Simulation summary

When GdTl3I6 [C2, monoclinic] is calculated with r2SCAN+rVV10, the effective density of states in the valence band at 300 K is 8.2e+18 per cm³, the VB1–VB2 splitting in the spin channel of the VBM is 0.33 eV and the energy separation between the spin-up and spin-down valence-band maxima is 0.05 eV.

When Ga3ZnTi2 [Cmmm, orthorhombic] is calculated with DFT (r2SCAN), the reflectivity for light of wavelength 450 nm is 50 %, the reflectivity for light of wavelength 550 nm is 49 %, the reflectivity for light of wavelength 633 nm is 50 % and the reflectivity for light of wavelength 650 nm is 50 %.

We ran OFR2 on Ge3P4 [P-43m, cubic] and found that its ΔHf is 0.01 eV per atom.

We ran DFT (r2SCAN) on Zn3Zr4Y2N3 [C2/c, monoclinic] and found that its average Y Bader charge is 1.64 e, its average Zr Bader charge is 1.51 e, its average Zn Bader charge is -1.15 e and its average N Bader charge is -1.95 e.

We ran DFT (r2SCAN) on PdCoY2C [P4/mmm, tetragonal] and found that its bulk modulus B0 is 116 GPa.

We ran DFT (LDA) on BeCl2 [Ibam, orthorhombic] (lattice parameters set to BeBr2 values) and found that its me* is 0.36 mₑ.

When RuFeSr4O8 [Cmmm, orthorhombic] is calculated with r2SCAN+U, the C11 is 219 GPa, the C12 is 84.3 GPa, the C13 is 81.7 GPa, the C22 is 241 GPa, the C23 is 85.0 GPa and the C33 is 217 GPa.

When DyH3 [P-3c1, trigonal] is calculated with hybrid DFT (HSE06) (remark: 4f levels left out), the calculated minimum vertical gap between the valence and conduction bands is 0.22 eV.

We ran r2SCAN+U on Tl2HgUCl6 [P1] and found that its m*h (22° off [11−1]) is 10 mₑ, its m*h (15° off [1−1−1]) is 19 mₑ and its m*h (8° off [101]) is 26 mₑ.

We ran hybrid DFT (HSE06) on ScAlN2 [I41/amd] (at 4 GPa) and found that its calculated lowest direct bandgap is 2.193 eV.

We ran r2SCANh on GeSe2O6 [P21/c, monoclinic] (remark: without LO-TO splitting) and found that its highest optical phonon frequency at Γ is 886 cm^-1.

When interstitial H in CsBF4 [Pnma] (in the growth that favours it most) is calculated with r2SCAN with HSE06 band edges, the ΔHf (EF = E_VBM + Eg/2) is 1.73 eV.

When AlPtSr2O6 [P-1, triclinic] is calculated with DFT (r2SCAN), the unsigned quadrupole coupling constant (QCC) of Al is 0.357 MHz and the highest Al NQR frequency is 0.097 MHz.

We ran DFT (r2SCAN) on PdAu3 [I4/mmm] and found that its shear modulus G is 29 GPa and its tensile modulus is 81 GPa.

We ran DFT (r2SCAN) on Al3Ga2As3Sb2 [Imm2, orthorhombic] and found that its lowest optical phonon frequency at Γ (imaginary shown as negative) is 55.21 cm^-1.

We ran DFT (r2SCAN) on RuHf2Si2 [Immm, orthorhombic] and found that its real part of the dielectric function at 633 nm is -1.9 and its imaginary part of the dielectric function at 633 nm is 19.

When Sc4Ca2P3O2 [I4/mmm, tetragonal] is calculated with DFT (r2SCAN), the DOS at the Fermi level is 0.39 per eV per atom.

When Y2CN2O2 [P63/mmc, hexagonal] is calculated with DFT (PBEsol), the bulk modulus B0 is 130 GPa.

We ran DFT (r2SCAN) on the (111) RhNb3 surface [Pm-3n, cubic] (top layer a half-occupied layer of Rh, then 3 Nb) and found that its outward shift δz of outer Rh atoms with respect to mid-slab is -0.42 Å.

We ran HSE06 + SOC on holes in MgP2 [P43212] and found that its highest power factor normalised by the relaxation time at 300 K is 16 ×10¹⁰ W/(m K² s), its highest power factor normalised by the relaxation time at 600 K is 26 ×10¹⁰ W/(m K² s) and its highest power factor normalised by the relaxation time at 900 K is 31 ×10¹⁰ W/(m K² s).

When La3Mn2N5 [Immm] is calculated with DFT (r2SCAN), the mean atoms-in-molecules (AIM) basin volume for La is 18.4 Å³, the mean atoms-in-molecules (AIM) basin volume for Mn is 11.5 Å³ and the mean atoms-in-molecules (AIM) basin volume for N is 13.5 Å³.

We ran DFT (r2SCAN) on Pt4Ni7Nb [P-1, triclinic] and found that its resistivity × MFP, worst axis is 14.6 ×10⁻¹⁶ Ω m² and its spin polarization P of the electric current is 19 %.

We ran DFT (r2SCAN) on MnYSr2S5 [Cmc21, orthorhombic] (T = 600 K) and found that its phonon frequency at 50% of cumulative κ_lat (grain size 100 nm) is 50 cm^-1 and its phonon frequency at 90% of cumulative κ_lat (grain size 100 nm) is 141 cm^-1.

We ran hybrid DFT (HSE06) on RbK2MnS4 [I-42m] and found that its calculated bandgap energy is 1.94 eV.

When InNi2Pt3 [P4/mmm, tetragonal] is calculated with DFT (r2SCAN), the ΔHf is -0.20 eV per atom.

When YTeBr [Pmmn, orthorhombic] is calculated with PET-MAD-S 1.6+D3(BJ) (machine-learned potential), the lowest optical phonon frequency at Γ (imaginary shown as negative) is 44.61 cm^-1.

We ran DFT (LDA) on Th3SeS2 [P-3m1] and found that its mass per unit volume is 10.04 g/cm³, its formation energy with respect to competing phases is -2 meV/atom and its D(EF) is 0.71 per eV per atom.

We ran r2SCAN+rVV10 with HSE06 band edges on P-1 Nb2Se9(001) on P4/nmm LaOF(001) and found that its valence band step from LaOF to Nb2Se9 is 0.463 eV and its conduction band step from LaOF to Nb2Se9 is -4.44 eV.

We ran r2SCAN+U on NiTeO2 [R-3m] and found that its abs(m_spin) on Ni (SOC) is 1.68 μ_B.

We ran DFT (r2SCAN) on IrMn3Ta2 [R-3m, rhombohedral] and found that its distance between nearest manganese atoms is 2.48 Å, its distance between the nearest manganese and iridium atoms is 2.53 Å and its distance between the nearest tantalum and iridium atoms is 2.91 Å.

When CdMgH4F8 [F222, orthorhombic] is calculated with LAK (remark: doubtful: it includes the strain energy of another functional's geometry), the ΔHf is -2.35 eV per atom.

When rhombohedral BaTiO3(11-20) on an orthorhombic SnS(100) substrate is calculated with r2SCAN+rVV10 with HSE06 band edges, the valence band step from SnS to BaTiO3 is -2.77 eV.